Calculated properties

[HSE06] NaP (P212121): calculated band gap = 1.6 eV